DFT results

formula	symmetry	functional	result
NaYS2	R-3m	PET-OMAD-S (machine-learned potential)	volume of the unit cell (hexagonal axes, Z = 3) 265.1 Å³
YLuSi2	Pm	HSE06	volume of the unit cell (Z = 1) 83.32 Å³